Computed values

Compound  Space group  Functional  Result
Ni$_{3}$AsS  Pmc2$_{1}$, orthorhombic  r2SCAN  E above hull 42 meV/atom; cohesive energy per atom 4.28 eV atom⁻¹; density of states at the Fermi level 0.73 per eV per atom; Sommerfeld parameter γ from the bare DOS at E$_{F}$ 8.65 mJ/(mol K²); crystallographic density D$_{x}$ 6.83 g/cm^3
CuIrLa  Imma, orthorhombic  r2SCAN  E above hull 53 meV/atom; cohesive energy per atom 5.48 eV atom⁻¹; density of states at the Fermi level 0.43 per eV per atom; Sommerfeld parameter γ from the bare DOS at E$_{F}$ 3.09 mJ/(mol K²); crystallographic density D$_{x}$ 11.91 g/cm^3; E$_{form}$ (SOC) -0.490 eV atom⁻¹
ordered Hf$_{0.2}$Zr$_{0.8}$  Imma, orthorhombic  r2SCAN  E above hull 56 meV/atom; cohesive energy per atom 5.79 eV atom⁻¹; density of states at the Fermi level 1.05 per eV per atom; Sommerfeld parameter γ from the bare DOS at E$_{F}$ 2.46 mJ/(mol K²); crystallographic density D$_{x}$ 7.84 g/cm^3; E$_{form}$ (SOC) 0.036 eV atom⁻¹
HfVAl2N2  Amm2  PBEsol+DMFT  Sommerfeld coefficient γ 10.440 mJ/(mol K²)
Au$_{4}$Ag$_{4}$Te  I4/mmm, tetragonal  r2SCAN  E above hull 92 meV/atom; cohesive energy per atom 3.04 eV atom⁻¹; density of states at the Fermi level 0.31 per eV per atom; Sommerfeld parameter γ from the bare DOS at E$_{F}$ 6.48 mJ/(mol K²); crystallographic density D$_{x}$ 13.4 g/cm^3; E$_{form}$ (SOC) 0.014 eV atom⁻¹
W$_{3}$Ti  Immm, orthorhombic  PBEsol+DMFT  Sommerfeld coefficient γ 7.744 mJ/(mol K²)
VFe3Pt12  P4/mmm  r2SCAN  E above hull 0.0 meV/atom; cohesive energy per atom 5.79 eV atom⁻¹; density of states at the Fermi level 0.69 per eV per atom; Sommerfeld parameter γ from the bare DOS at E$_{F}$ 25.9 mJ/(mol K²); crystallographic density D$_{x}$ 18.09 g/cm^3; E$_{form}$ (SOC) -0.343 eV atom⁻¹
RhMo  P4/mmm, tetragonal  r2SCAN  standard entropy at 298.15 K 63.40 J/(mol K)